crystal, space group, case, functional, result
Sr2SnS4, Ama2, at T = 300 K, r²SCAN+rVV10, "a-axis lattice thermal conductivity 0.67 W/(m·K); b-axis lattice thermal conductivity 0.60 W/(m·K); κL,c 0.79 W/(m·K)"
Zn3BiI3, Pm, -, HSE06 hybrid DFT, calculated Eg (direct) 0.992 eV